Calculated properties

Tc2OBr2Cl4 (space group No. 12) by the RPA on the spins' coupling (on r2SCAN+U's orbitals) => E_AFM − EFM (RPA) -351 meV per magnetic atom